Calculated properties

With GGA-PBEsol, we obtain for Y$_{3}$PdMg$_{2}$ [P4/mmm, no. 123] an elastic modulus C$_{33}$ of 57.74 GPa, an elastic modulus C$_{44}$ of 30.28 GPa, a ν (Hill average) of 0.305, a longitudinal wave velocity of the polycrystalline aggregate of 4.277 km/s, an aggregate shear-wave velocity V$_{S}$ of 2.267 km/s and a Debye temperature (elastic) of 260.3 K.
Calculations on TiZnGa [P63/mmc] with r²SCAN yield an elastic modulus C$_{33}$ of 206.2 GPa, an elastic modulus C$_{44}$ of 94.76 GPa, a ν (Hill average) of 0.216, a longitudinal wave velocity of the polycrystalline aggregate of 5.958 km/s, an aggregate shear-wave velocity V$_{S}$ of 3.585 km/s and a Debye temperature (elastic) of 478.0 K.
With HSE, we obtain for K4ZnSb2 [R-3m] an elastic modulus C$_{33}$ of 33.82 GPa, an elastic modulus C$_{44}$ of 2.51 GPa, a ν (Hill average) of 0.309, a longitudinal wave velocity of the polycrystalline aggregate of 2.862 km/s, an aggregate shear-wave velocity V$_{S}$ of 1.505 km/s and a Debye temperature (elastic) of 142.4 K.
Calculations on PdNiSi [P4$_{2}$/mmc, no. 131] with GAM yield an elastic modulus C$_{33}$ of 196.6 GPa, an elastic modulus C$_{44}$ of 62.99 GPa, a ν (Hill average) of 0.381, a longitudinal wave velocity of the polycrystalline aggregate of 5.357 km/s, an aggregate shear-wave velocity V$_{S}$ of 2.347 km/s and a Debye temperature (elastic) of 326.9 K.